r2SCAN meta-GGA predicts that BaMgZn2Ga2 in P-3m1 has a field gradient Vzz (Ga) of 6.54 ×10²¹ V/m², a field gradient's asymmetry (Ga) of 0.00, a quadrupole coupling size (Ga) of 27.0 MHz and a highest NQR line (Ga) of 13.5 MHz. r2SCAN meta-GGA gives HfCrB2 in No. 38 a field gradient Vzz (Hf) of -4.88 ×10²¹ V/m², a field gradient's asymmetry (Hf) of 0.53, a quadrupole coupling size (Hf) of 398 MHz, a highest NQR line (Hf) of 82.6 MHz, a field gradient Vzz (Cr) of 2.68 ×10²¹ V/m² and a field gradient's asymmetry (Cr) of 0.34. r2SCAN meta-GGA gives CsFeInH6 in No. 149 a field gradient Vzz (Cs) of -17.4 ×10²¹ V/m², a field gradient's asymmetry (Cs) of 0.00, a quadrupole coupling size (Cs) of 1.44 MHz, a highest NQR line (Cs) of 0.309 MHz, a field gradient Vzz (Fe) of 0.48 ×10²¹ V/m² and a field gradient's asymmetry (Fe) of 0.00. r2SCAN meta-GGA predicts that W2Ir5Pd in No. 38 has a field gradient Vzz (Pd) of 1.46 ×10²¹ V/m², a field gradient's asymmetry (Pd) of 0.45, a quadrupole coupling size (Pd) of 23.3 MHz and a highest NQR line (Pd) of 6.74 MHz. r2SCAN meta-GGA predicts that La2PdCuZn4 in No. 38 has a field gradient Vzz (Pd) of 19.1 ×10²¹ V/m², a field gradient's asymmetry (Pd) of 0.06, a quadrupole coupling size (Pd) of 305 MHz, a highest NQR line (Pd) of 91.4 MHz, a field gradient Vzz (Cu) of 7.66 ×10²¹ V/m² and a field gradient's asymmetry (Cu) of 0.07. r2SCAN meta-GGA gives Ag5Au4In in No. 12 a field gradient Vzz (In) of -1.96 ×10²¹ V/m², a field gradient's asymmetry (In) of 0.14, a quadrupole coupling size (In) of 36.5 MHz and a highest NQR line (In) of 6.08 MHz. r2SCAN meta-GGA predicts that θ-dinickel silicide in No. 194 has a field gradient Vzz (Si) of 3.72 ×10²¹ V/m² and a field gradient's asymmetry (Si) of 0.00. r2SCAN meta-GGA predicts that La2PtCuAu in No. 11 has a field gradient Vzz (Cu) of -2.84 ×10²¹ V/m², a field gradient's asymmetry (Cu) of 0.78, a quadrupole coupling size (Cu) of 15.1 MHz and a highest NQR line (Cu) of 8.29 MHz. r2SCAN meta-GGA predicts that MgRh5Zn6 in Immm has a field gradient Vzz (Mg) of 0.95 ×10²¹ V/m², a field gradient's asymmetry (Mg) of 0.69, a quadrupole coupling size (Mg) of 4.56 MHz and a highest NQR line (Mg) of 1.27 MHz. r2SCAN meta-GGA predicts that YMg3Ir in No. 11 has a field gradient Vzz (Y) of 9.68 ×10²¹ V/m² and a field gradient's asymmetry (Y) of 0.01. r2SCAN meta-GGA gives La2C2Te in C2/c a field gradient Vzz (Te) of 2.70 ×10²¹ V/m² and a field gradient's asymmetry (Te) of 0.56. r2SCAN meta-GGA predicts that Hf4ZrCu in P4/mmm has a field gradient Vzz (Zr) of -2.26 ×10²¹ V/m², a field gradient's asymmetry (Zr) of 0.00, a quadrupole coupling size (Zr) of 9.61 MHz, a highest NQR line (Zr) of 2.88 MHz, a field gradient Vzz (Cu) of -3.69 ×10²¹ V/m² and a field gradient's asymmetry (Cu) of 0.00. r2SCAN meta-GGA gives BaGaAl3 in No. 107 a field gradient Vzz (Ba) of 3.97 ×10²¹ V/m², a field gradient's asymmetry (Ba) of 0.00, a quadrupole coupling size (Ba) of 22.6 MHz, a highest NQR line (Ba) of 11.3 MHz, a field gradient Vzz (Ga) of -0.19 ×10²¹ V/m² and a field gradient's asymmetry (Ga) of 0.00. r²SCAN+U predicts that Tutton salt Rb2Cu(SO4)2·6H2O has a field gradient Vzz (Rb) of 1.11 ×10²¹ V/m², a field gradient's asymmetry (Rb) of 0.63, a quadrupole coupling size (Rb) of 3.57 MHz, a highest NQR line (Rb) of 1.90 MHz, a field gradient Vzz (Cu) of -21.9 ×10²¹ V/m² and a field gradient's asymmetry (Cu) of 0.63. r²SCAN+U gives Tl-1212 TlBa2YCu2O7 a field gradient Vzz (Y) of -2.02 ×10²¹ V/m², a field gradient's asymmetry (Y) of 0.00, a field gradient Vzz (Cu) of -6.21 ×10²¹ V/m², a field gradient's asymmetry (Cu) of 0.00, a quadrupole coupling size (Cu) of 33.0 MHz and a highest NQR line (Cu) of 16.5 MHz. r²SCAN+rVV10 gives CuScTe2 in No. 12 a field gradient Vzz (Cu) of 0.55 ×10²¹ V/m², a field gradient's asymmetry (Cu) of 0.23, a quadrupole coupling size (Cu) of 2.91 MHz, a highest NQR line (Cu) of 1.47 MHz, a field gradient Vzz (Sc) of 0.32 ×10²¹ V/m² and a field gradient's asymmetry (Sc) of 0.70. r2SCAN meta-GGA predicts that AlP2O6F in No. 15 has a field gradient Vzz (Al) of 3.41 ×10²¹ V/m², a field gradient's asymmetry (Al) of 0.09, a quadrupole coupling size (Al) of 12.1 MHz, a highest NQR line (Al) of 3.62 MHz, a field gradient Vzz (P) of -5.50 ×10²¹ V/m² and a field gradient's asymmetry (P) of 1. r2SCAN meta-GGA predicts that Ca5Ag2Al in I4/mcm has a field gradient Vzz (Ag) of -5.80 ×10²¹ V/m², a field gradient's asymmetry (Ag) of 0.20, a field gradient Vzz (Al) of 0.48 ×10²¹ V/m², a field gradient's asymmetry (Al) of 0.00, a quadrupole coupling size (Al) of 1.72 MHz and a highest NQR line (Al) of 0.515 MHz. r²SCAN+rVV10 gives Ra4PoI5 in No. 71 a field gradient Vzz (Po) of 17.2 ×10²¹ V/m² and a field gradient's asymmetry (Po) of 0.75. r²SCAN+rVV10 predicts that FrAuNpTe3 in No. 63 has a field gradient Vzz (Fr) of 11.3 ×10²¹ V/m² and a field gradient's asymmetry (Fr) of 0.38. r2SCAN meta-GGA gives Sc3Rh2In3 in No. 189 a field gradient Vzz (In) of -10.4 ×10²¹ V/m², a field gradient's asymmetry (In) of 0.81, a quadrupole coupling size (In) of 195 MHz and a highest NQR line (In) of 30.7 MHz. r2SCAN meta-GGA gives La2IrSn8 in P4/mmm a field gradient Vzz (La) of 1.96 ×10²¹ V/m², a field gradient's asymmetry (La) of 0.00, a quadrupole coupling size (La) of 9.78 MHz and a highest NQR line (La) of 2.10 MHz. r2SCAN meta-GGA gives YAgGa in No. 44 a field gradient Vzz (Ag) of 13.9 ×10²¹ V/m², a field gradient's asymmetry (Ag) of 0.09, a field gradient Vzz (Ga) of 5.56 ×10²¹ V/m², a field gradient's asymmetry (Ga) of 0.06, a quadrupole coupling size (Ga) of 23.0 MHz and a highest NQR line (Ga) of 11.5 MHz. r2SCAN meta-GGA predicts that Ti6TaAl5 in No. 65 has a field gradient Vzz (Ta) of -1.54 ×10²¹ V/m², a field gradient's asymmetry (Ta) of 0.91, a quadrupole coupling size (Ta) of 118 MHz and a highest NQR line (Ta) of 23.0 MHz.